VWCP [R3m] by GGA-PBE -> cell volume V (hexagonal axes, 12 atoms) 146.4 Å³
C15b YMgNi$_{4}$ by GGA-PBEsol -> conventional cell volume 329.0 Å³, number of formula units Z 4
Zr$_{4}$TiCu [P4/mmm] by GGA-PBEsol -> volume of the conventional unit cell 116.9 Å³, number of atoms in the cell 6, volume per atom 19.49 Å³
wurtzite CdS [P63mc] by PBE+D3(BJ) -> unit cell volume (4 atoms) 100.7 Å³
Ag$_{4}$Pd$_{4}$Au$_{2}$Po$_{4}$Te$_{7}$ [C2/m] by r²SCAN+rVV10 -> unit-cell volume 1019 Å³, number of formula units Z 2, volume per atom 24.26 Å³
SnSi$_{3}$ [P2/m] by r²SCAN -> unit cell volume (8 atoms) 186.3 Å³
Ga2BAsSb2 [Imm2] by SevenNet-0 (machine-learned potential) (remark: doubtful: it relaxed to a cell whose proportions differ from the given one's by over 8%) -> cell volume (12 atoms) 271.3 Å³
HgCd(CO$_{3}$)$_{2}$ [P2] by r²SCAN -> unit cell volume 120.6 Å³, number of formula units Z 1, volume per atom 12.06 Å³
Se$_{2}$S [C2] by rev-vdW-DF2 -> volume of the conventional unit cell 147.1 Å³, number of atoms in the cell 6, volume per atom 24.51 Å³
Hg$_{4}$O$_{2}$TeS [Cm] by GGA-PBEsol -> unit cell volume 347.0 Å³, number of formula units Z 2, volume per atom 21.69 Å³
PtAg$_{3}$ [P4/mmm] by r²SCAN -> conventional cell volume 66.52 Å³, number of formula units Z 1
CsZnCdBO$_{3}$Cl$_{2}$ [R3] by MS1 -> cell volume (hexagonal axes, 27 atoms) 689.3 Å³, volume per atom 25.53 Å³
GaAl2N3 [P3m1] by MACE-MPA-0 (machine-learned potential) -> volume of the conventional unit cell (6 atoms) 65.97 Å³
GeSi3C3Sn [Pmm2] by MACE-MPA-0 (machine-learned potential) -> cell volume (8 atoms) 113.2 Å³, volume per atom 14.15 Å³
Mo$_{6}$PbS$_{8}$ [R$\bar{3}$] by GGA-PBEsol -> volume of the conventional unit cell (hexagonal axes) 817.0 Å³, number of atoms in the cell 45, volume per atom 18.16 Å³
AgAu$_{2}$PSe$_{4}$ [I$\bar{4}$2m] by WC -> unit cell volume 388.7 Å³, number of atoms in the cell 16, volume per atom 24.30 Å³
demicheleite-(Br) (bismuth sulfobromide) by PET-OMat-S+D3(BJ) (machine-learned potential) -> cell volume V 322.0 Å³, number of atoms in the cell 12
Al5N2Sb3 [Imm2] by r²SCAN -> unit-cell volume (20 atoms) 393.0 Å³
Zr3TiC2Sn2 [P3m1] by r²SCAN -> cell volume 138.3 Å³, number of formula units Z 1
cubic perovskite CaSnO3 [Pm-3m] by GGA-PBE -> conventional cell volume 67.23 Å³, number of atoms in the cell 5
CsLaSi$_{2}$O$_{6}$ [P4/mmm] by r²SCAN -> cell volume V 108.5 Å³, number of formula units Z 1
rock-salt strontium telluride by r²SCAN -> volume of the unit cell (Z = 4) 301.6 Å³
CsNp$_{2}$S$_{5}$ [Immm] by r²SCAN+rVV10 -> unit cell volume 408.6 Å³, number of atoms in the cell 16
Ca4Ti3O10 [I4/mmm] by GGA-PBEsol -> unit-cell volume 399.1 Å³, number of atoms in the cell 34